DFT results

With r²SCAN, we obtain for Sc<sub>2</sub>Ga<sub>2</sub>Al<sub>3</sub> (space group No. 12) a PDOS(E<sub>F</sub>) of scandium 3d orbitals per eV per atom of Sc of 0.85, a PDOS(E<sub>F</sub>) of gallium 4s orbitals per eV per atom of Ga of 0.015, a PDOS(E<sub>F</sub>) of gallium 4p orbitals per eV per atom of Ga of 0.28 and a PDOS(E<sub>F</sub>) of aluminum 3p orbitals per eV per atom of Al of 0.19. With r²SCAN, we obtain for PdPt9Zn2 (space group P4/mmm) a PDOS(E<sub>F</sub>) of palladium 4d orbitals per eV per atom of Pd of 0.69, a PDOS(E<sub>F</sub>) of platinum 5d orbitals per eV per atom of Pt of 0.87 and a PDOS(E<sub>F</sub>) of zinc 3d orbitals per eV per atom of Zn of 0.009.